First-principles data

r²SCAN gives Ca3AlSb3 (Pnma) a cell volume of 831.9 Å³, a number of atoms in the cell of 28 and a volume per atom of 29.71 Å³.
r²SCAN gives NbTa₂Hf₂C₅ (R3m) a cell volume (hexagonal axes) of 349.5 Å³, a number of atoms in the cell of 30 and a volume per atom of 11.65 Å³.
GGA-PBEsol gives Na₃SbO₄ (P2/c) a cell volume of 197.0 Å³, a number of atoms in the cell of 16 and a volume per atom of 12.32 Å³.
HSE06 predicts that K₆OTe₂ (Fm-3m) has a cell volume (36 atoms) of 1241 Å³.
PBE+D3(BJ) predicts that Al8Te2Se3S3 (P3m1) has a cell volume (16 atoms) of 394.1 Å³ and a volume per atom of 24.63 Å³.
r²SCAN gives Zn₈RuSc₃ (R3m) a cell volume (hexagonal axes, Z = 3) of 557.6 Å³.
vdW-DF2 gives Pb2CdZnSe4 (Pmmm) a cell volume of 232.2 Å³ and a number of formula units Z of 1.
rev-vdW-DF2 gives β-V₂O₅ a cell volume (Z = 2) of 161.7 Å³.
r²SCAN predicts that Pd₄LiH₅ (I4/m) has a cell volume (Z = 2) of 170.8 Å³.
r2SCAN+D4 gives PH₄F (P4/nmm) a cell volume (Z = 2) of 96.84 Å³.
HSE06 gives SnZnNa₂SeTe₃ (Cm) a cell volume of 548.3 Å³, a number of formula units Z of 2 and a volume per atom of 34.27 Å³.
PET-OMat-S (machine-learned potential) gives Co₂PtNb (Amm2) a cell volume (16 atoms) of 216.1 Å³.